Ba3Ru2SnO9 [Cmmm, #65] by HSEsol (remark: another spin order may be lower) => magnetic moment 4.10 μB per formula unit